At the r²SCAN+rVV10 level, the NaI(110)/SrCN2(01-12) interface shows a work of separation of 0.44 J/m², a shortest distance across of 2.46 Å and an interface dipole of 0.79 eV. According to r2SCAN, SrZrP2 (R3m) has a mean interband ε2 from 800 to 2500 nm of 13. At the r²SCAN+U level, monoclinic Sr3Co2RhO9 (strontium cobalt rhodium oxide) (C2, monoclinic) shows a formation energy of -1.93 eV/atom. At the r2SCAN level, monoclinic niobium dioxide fluoride (Cc, monoclinic) shows a hole mass (at 4° from the normal to the bc plane) of 1.9 m_e, a hole mass (along b) of 2.8 m_e and a hole mass (at 4° from c) of 3.1 m_e.